Q: What does r2SCAN give for SrNi2Sb2 (space group I4/mmm)?
A: The energy above the convex hull is 7 meV atom⁻¹, the cohesive energy is 3.80 eV per atom, the density of states at the Fermi energy is 0.46 per eV per atom, the bare Sommerfeld coefficient is 5.45 mJ/(mol K²), the mass per unit volume is 7.00 g/cm^3 and the heat of formation with spin-orbit effects included is -0.563 eV per atom.

Q: What does r2SCAN give for cubic elpasolite Cs2NaYF6?
A: The phonon entropy at 50 K is 46 J/(mol K), the phonon entropy at 100 K is 127 J/(mol K), the phonon entropy at 200 K is 254 J/(mol K), the phonon entropy at 298 K is 342 J/(mol K), the phonon entropy at 600 K is 508 J/(mol K) and the phonon entropy at 1000 K is 633 J/(mol K).

Q: What does r2SCAN give for Mg3Pt4Si2 (space group C2/m)?
A: The energy above the convex hull is 78 meV atom⁻¹, the cohesive energy is 4.91 eV per atom, the density of states at the Fermi energy is 0.26 per eV per atom, the bare Sommerfeld coefficient is 5.58 mJ/(mol K²), the mass per unit volume is 10.4 g/cm^3 and the heat of formation with spin-orbit effects included is -0.750 eV per atom.

Q: What does r²SCAN+rVV10 give for amorphous In75Ga25 oxide (remark: a learned potential made the glass)?
A: The vibrational contribution to the entropy at 300 K is 2.63 k_B per atom and the energy of zero-point motion is 62.3 meV atom⁻¹.

Task: estimate the r²SCAN+U result for Fe2In2O7 (space group Fd-3m).
Answer: constant-volume heat capacity at 50 K 43 J/(mol K), constant-volume heat capacity at 100 K 101 J/(mol K), constant-volume heat capacity at 200 K 183 J/(mol K), constant-volume heat capacity at 298 K 222 J/(mol K), constant-volume heat capacity at 600 K 258 J/(mol K) and constant-volume heat capacity at 1000 K 268 J/(mol K)

Task: estimate the PBEsol result for AgLaF4 (space group P4/mmm).
Answer: heat capacity at constant pressure (300 K) 142.68 J/(mol K), entropy S at T = 298.15 K 193.68 J/(mol K), static refractive index n(0) averaged over directions 1.677 and birefringence (ne − no) -0.018

Task: estimate the r2SCAN result for Sr3Ca3Pd4 (space group Amm2).
Answer: energy above the convex hull 64 meV atom⁻¹, cohesive energy 3.32 eV per atom, density of states at the Fermi energy 0.26 per eV per atom, bare Sommerfeld coefficient 6.1 mJ/(mol K²) and mass per unit volume 4.87 g/cm^3

Q: What does PBEsol give for InB2N2P (space group I-4m2)?
A: The frequency of the lowest Γ-point optical mode (negative values denote imaginary frequencies) is 158.0 1/cm, the mean coefficient of linear thermal expansion at T = 300 K is 6.465 ppm/°C, the linear thermal expansion coefficient perpendicular to the c axis at 300 K is 9.431 ppm/°C, the linear thermal expansion coefficient parallel to the c axis at 300 K is 0.534 ppm/°C, the heat-capacity-weighted average of the mode Grüneisen parameters at 300 K is 1.425 and the heat capacity at constant pressure (300 K) is 98.82 J/(mol K).

Q: What does PBEsol+DMFT give for Ni7Cu2 (space group P-31m) (at 8 GPa)?
A: The Sommerfeld coefficient γ is 114.12 mJ/(mol K²).

Q: What does r2SCAN give for Nb6InSn (space group Pm-3)?
A: The energy above the convex hull is 20 meV atom⁻¹, the cohesive energy is 5.67 eV per atom, the density of states at the Fermi energy is 1.49 per eV per atom, the bare Sommerfeld coefficient is 28.00 mJ/(mol K²), the mass per unit volume is 8.79 g/cm^3 and the heat of formation with spin-orbit effects included is -0.138 eV per atom.

Task: estimate the r2SCAN result for RhPdZn2 (space group P4/mmm).
Answer: energy above the convex hull 0.0 meV atom⁻¹, cohesive energy 3.68 eV per atom, density of states at the Fermi energy 0.22 per eV per atom, bare Sommerfeld coefficient 2.08 mJ/(mol K²) and mass per unit volume 10.43 g/cm^3

Q: What does r2SCAN give for C15 ZrZn2 (space group Fd-3m)?
A: The phonon entropy at 50 K is 7.8 J/(mol K), the phonon entropy at 100 K is 33.3 J/(mol K), the phonon entropy at 200 K is 75.3 J/(mol K), the phonon entropy at 298 K is 103.2 J/(mol K), the phonon entropy at 600 K is 154.2 J/(mol K) and the phonon entropy at 1000 K is 192.0 J/(mol K).